Simulation summary

Task: estimate the r²SCAN result for monoclinic VAuGa (space group C2/m, no. 12).
Answer: total magnetic moment per atom 0.00 μB/atom

Task: estimate the MACE-MPA-0 (machine-learned potential) result for Cd4SSe2Te (space group R3m) (-1% biaxial strain in the (10-10) plane).
Answer: lowest optical-branch frequency at the BZ center (negative for an imaginary mode) 25.04 cm⁻¹

Q: What does r²SCAN give for hexagonal Y5Sn3 (space group P63/mcm, no. 193) (remark: the magnetic order is undecided)?
A: The maximum local magnetic moment is 0.04 μB, the net magnetization is 0.02 T, the absolute DOS spin polarization at EF is 1 % and the energy change from FM to the most stable non-FM ordering is 0.0 meV per magnetic atom.

Q: What does r2SCAN+rVV10 with HSE06 band edges give for the tetragonal AlGaAs2(100) [zincblende (110)]/tetragonal CdSnP2(110) heterojunction (remark: not checked against measurements)?
A: The valence band offset (AlGaAs2 relative to CdSnP2) is 0.06 eV and the conduction band offset (AlGaAs2 relative to CdSnP2) is 0.61 eV.

Q: What does r²SCAN give for Na5InS4 (space group P21/m)?
A: The per-axis rms displacement of Na atoms from equilibrium at 0 K is 0.076 Å, the per-axis rms displacement of In atoms from equilibrium at 0 K is 0.042 Å and the per-axis rms displacement of S atoms from equilibrium at 0 K is 0.059 Å.

Task: estimate the r2SCAN+rVV10 result for triclinic C8H14CdO12 (space group P-1, no. 2).
Answer: hole effective mass at 18° from the a axis 5.0 m_e, mh* at 3° from [101] 10 m_e and hole mass 3° off the (010) normal 31 m_e

Q: What does r²SCAN give for hexagonal Mg6PdIn2 (space group P-62m, no. 189)?
A: The volume-specific absorption cross-section σ_abs/V of a small sphere in H₂O (400–700 nm) is 9.6 μm²/μm³ and the volume-specific absorption cross-section σ_abs/V of a small sphere in H₂O (700–1350 nm) is 2.7 μm²/μm³.

Q: What does r2SCAN+rVV10 give for RbNdMnTe3 (space group Cmcm) (remark: 4f levels left out)?
A: The calculated smallest valence-to-conduction band separation at the same k-point is 1.71 eV and the calculated band gap including spin-orbit coupling is 1.45 eV.

Task: estimate the r²SCAN result for the 99Ru Mössbauer spectrum of NbCoRuGa (space group F-43m).
Answer: Ru Mössbauer isomer shift with respect to ruthenium metal -0.17 mm/s, electric quadrupole interaction parameter eQV_zz for ruthenium -0.04 mm/s, EFG tensor eigenvalue Vzz for Ru -0.56 ×10²¹ V/m² and η of the EFG at Ru 0.00

Task: estimate the derived from a search for surface states (r2SCAN+rVV10) result for monoclinic MgZn2Be3Te6 (space group C2, no. 5) (remark: may differ on a face or cut of like energy).
Answer: fraction of the bulk semilocal band gap retained at the surface 91 %

Q: What does HSE06+D3(BJ) give for AuSBr (space group P-1)?
A: The atomic volume is 24.2 A^3/atom.

Q: What does HSE give for Cu_i in amorphous SnO2 (mean over sites) (remark: this method missed its lab check; a learned potential made the glass)?
A: The vertical charge transition level above the VBM, charge +3 to +2 is 1.70 eV, the vertical defect level below Ec, charge state +3 to +2 is 0.60 eV, the vertical charge transition level above the VBM, charge +1 to +2 is 0.82 eV and the vertical defect level below Ec, charge state +1 to +2 is 1.48 eV.

Q: What does r²SCAN give for cubic Pr3Sb5O12 (space group I-43m, no. 217) (at 300 K)?
A: The median MFP of heat-carrying phonons is 34 nm, the median vg (heat carriers) is 2.4 km s⁻¹ and the median lifetime of heat-carrying phonons is 10 ps.

Task: estimate the rVV10 result for double perovskite Cs2NaFeCl6 (space group Fm-3m, no. 225).
Answer: formation energy -1.73 eV/atom

Task: estimate the MACE-MPA-0 (machine-learned potential) result for tetragonal Cd4MgO5 (space group I4/m, no. 87) (remark: without LO-TO splitting).
Answer: top zone-centre optical mode 405 cm⁻¹

Task: estimate the PBE0 result for a Ga_Hf-Sr_Hf pair in HfZrO4 (space group Pc, no. 7) (an ordered alloy) (remark: the host may rearrange around Ga_Hf–Sr_Hf(0)).
Answer: Eb (energy cost of separating the pair) for (Ga_Hf-Sr_Hf)^0 from Ga_Hf^0 + Sr_Hf^0 1.19 eV